First-principles data

[r²SCAN+rVV10] Ba2Y3Te4F2 in P-3m1: contrast of the reflectance between polarisations at 555 nm = 1 points